Within hybrid DFT (HSE06), PbAs2O6 [P-31m] is found to have a conventional cell volume (9 atoms) of 114.1 Å³ and a volume per atom of 12.68 Å³.
Within DFT (PBEsol), TaNbCN [P6₃mc] is found to have a conventional cell volume (Z = 2) of 87.72 Å³.